First-principles data

monoclinic In<sub>2</sub>SrCl<sub>2</sub>Br<sub>2</sub> (space group C2/m, No. 12) by LDA → unit cell volume 416.5 Å³, number of formula units Z 2
cubic palladium (Pd) (space group Fm-3m, No. 225) by r²SCAN → conventional cell volume (4 atoms) 59.88 Å³, volume per atom 14.97 Å³
cubic NiNaF<sub>3</sub> (space group Pm-3m, No. 221) by PBE+U (remark: doubtful) → cell volume V (5 atoms) 61.00 Å³
cubic MgNi<sub>2</sub>Ge (space group Fm-3m, No. 225) by r²SCAN → cell volume V 199.0 Å³, number of formula units Z 4